Computed values

* Na3As-type lithium phosphide, interstitial Li: HSE06 (+1/0) thermodynamic transition level above the valence band edge 1.27 eV, (+1/0) thermodynamic transition level below the conduction band edge 0.04 eV
* Mo(Se1−xTex)2 (x = 0.3635) [R3m], randomly mixed alloy: HSE06 separation between the VBM and the conduction-band edge close to wave vector (0.33, 0.33, 0.25) 1.49 eV
* glassy silicon-boron-nitrogen (41 at.% Si, 29 at.% B and 30 at.% N, 2.800 g/cm3): r2SCAN+rVV10 (remark: a learned potential made the glass; this method failed its lab check; its conductivities tend to be low) thermal conductivity at 100 K from Allen-Feldman theory 0.442 W m⁻¹ K⁻¹, thermal conductivity at 150 K from Allen-Feldman theory 0.668 W m⁻¹ K⁻¹, thermal conductivity at 200 K from Allen-Feldman theory 0.825 W m⁻¹ K⁻¹, thermal conductivity at 250 K from Allen-Feldman theory 0.933 W m⁻¹ K⁻¹, thermal conductivity at 400 K from Allen-Feldman theory 1.10 W m⁻¹ K⁻¹, thermal conductivity at 500 K from Allen-Feldman theory 1.16 W m⁻¹ K⁻¹
* La2AuIn3 [Pmm2]: r²SCAN bulk modulus 62 GPa
* Y2Ir2Si2C [C2/m]: r²SCAN reflectance at 450 nm 41 %, reflectance at 550 nm 39 %, reflectance at 633 nm 42 %, reflectance at 650 nm 45 %
* Li2Nb4O11 [C2/m], electrons: r2SCAN + SOC 300 K Seebeck coefficient when doped to 1e+18 carriers per cubic centimeter -617 μV K⁻¹, 300 K Seebeck coefficient when doped to 1e+19 carriers per cubic centimeter -418 μV K⁻¹, 300 K Seebeck coefficient when doped to 1e+20 carriers per cubic centimeter -221 μV K⁻¹, 300 K Seebeck coefficient when doped to 1e+21 carriers per cubic centimeter -51 μV K⁻¹
* BaSm2FeTe5 [I4/mcm]: r²SCAN (remark: 4f moments left out) max. atomic moment 3.24 μ_B, magnetic polarization J 0.00 T, energy change from FM to the most stable non-FM ordering -15 meV per magnetic atom
* Cd2ZnS3 [Imm2], H interstitial defect: HSE06 (+1/-1) thermodynamic transition level above the valence band edge 2.18 eV, (+1/-1) thermodynamic transition level below the conduction band edge 0.19 eV
* Li3IrO4 [C2/m]: r²SCAN energy separation to the next valence band of the same spin 0.03 eV
* HfZnGe2 [P4/nmm]: r²SCAN real dielectric function ε1(633 nm) 2.9, ε″(633 nm) 27
* HgSe1−xTex (x = 0.881) [P3_221], randomly mixed alloy: HSE06 computed Eg 1.0 eV
* Y2Ti4O11 [C2/c], at 300 K: r²SCAN median free path of the heat carriers 11 nm, κ-weighted median phonon speed 3.1 km s⁻¹, median phonon scattering time for heat-carrying modes 3.4 ps
* ThSnCl6 [P-31c]: r2SCAN+rVV10 shifted to the HSE06 gap lowest photon energy with direct absorption coefficient α_dir ≥ 1 μm⁻¹ 4.26 eV, computed absorption onset relative to the band gap 0.30 eV, lowest photon energy with direct absorption coefficient α_dir ≥ 10 μm⁻¹ 4.53 eV, linear absorption coefficient (direct transitions, 589 nm) 0.00 per μm, ideal solar cell efficiency for a 0.5 μm thick absorber with direct absorption only 0.0 %
* YSeI [Pmmn], (001)-plane biaxial strain: -1%: HSE06+BSE lowest direct exciton binding energy 0.416 eV, n(589 nm) with excitonic effects 2.568
* La2EuS4 [I-42d]: r²SCAN mean Bader basin volume V_Bader of La 20.5 Å3, mean Bader basin volume V_Bader of Eu 19.0 Å3, mean Bader basin volume V_Bader of S 26.9 Å3
* C12H24MgO2 [P-1], electrons: HSE06 + SOC peak τ-scaled power factor σS²/τ at 300 K 7.6 ×10¹⁰ W/(m K² s), peak τ-scaled power factor σS²/τ at 600 K 11 ×10¹⁰ W/(m K² s), peak τ-scaled power factor σS²/τ at 900 K 12 ×10¹⁰ W/(m K² s)
* Rh4IrPtAl6 [P4/mmm]: GGA-PBEsol density of electronic states g(E) within roughly 0.4 eV on either side of the Fermi level 0.312 states/eV per atom
* KLaSiSe4 [P2_1]: r2SCAN+rVV10 second-order elastic constant C44 10.7 GPa, second-order elastic constant C55 13.8 GPa, second-order elastic constant C66 12.8 GPa, second-order elastic constant C15 -9.4 GPa, second-order elastic constant C25 1.0 GPa, second-order elastic constant C35 1.9 GPa
* SeS [P212121]: r2SCAN+rVV10 mean Bader charge on selenium atoms 0.26 e, mean Bader charge on sulfur atoms -0.26 e
* Na2Mg(SeO4)2·2H2O [P-1]: r²SCAN ε(0) 7
* ScTiIr2 [P4/mmm]: r²SCAN cell volume per atom 16 Å^3/atom
* YAsTe [Pnma]: r2SCAN+rVV10 upper limit of the phonon spectrum 231 1/cm, ⟨ωph⟩ 135 1/cm, Debye temperature from the mean lattice vibrational frequency 259 K, largest phonon band gap 0 1/cm, vibrational zero-point energy 25.2 meV/atom, heat capacity per unit mass at constant volume and 298 K 0.247 J/(g K)
* Ca5ZnPb3 [P6_3/mcm]: r²SCAN ΔHf -0.6 eV per atom
* zinc metatitanate [Cmc2_1]: r²SCAN bulk modulus 163 GPa
* HgTl5Te2 [Pbam], (010) surface: r²SCAN surface energy σ 0.2 J m-2
* Hf4AlC2Sb [P-6m2]: r²SCAN occupied Sb 5s band center relative to the Fermi level -10.24 eV, number of 5p electrons per antimony atom in filled states 3.4, occupied Sb 5p band center relative to the Fermi level -3.96 eV
* alpha-tin monoxide: r2SCAN+rVV10 (remark: may be too low, without LO-TO splitting) upper limit of the phonon spectrum 535 1/cm
* C11H20N2O3 [P1], at 4 GPa: HSE06+D3(BJ) computed Eg^dir 6.395 eV
* HfCoRu2B [P4/mmm]: r²SCAN N_5d(EF) of Hf in states/(eV·Hf atom) 0.076, N_3d(EF) of Co in states/(eV·Co atom) 0.55, N_4d(EF) of Ru in states/(eV·Ru atom) 0.63, N_2p(EF) of B in states/(eV·B atom) 0.036
* gallium selenide [C2/m], O at the Se position, 4i site at (0.34, 0, 0.32), under the growth conditions most favorable for the defect: r2SCAN+rVV10 with HSE06 band edges E_form (EF at midgap) 0.93 eV
* α-Ta(100) on cubic ScN(100): r2SCAN+rVV10 shortest film–substrate distance 2.08 Å, interface dipole potential step ΔV 1.14 eV
* Cd2ZnSe3 [Imm2], at 300 kelvin: r2SCAN+rVV10 median free path of the heat carriers 130 nm, κ-weighted median phonon speed 1.9 km s⁻¹, median phonon scattering time for heat-carrying modes 60 ps